Simulation summary

Y2TaN3O in #71, pressure: 5 GPa / HSE06 / longest distance from Y to its first shell of neighbours: 2.166 Å / change in volume: -2.293 %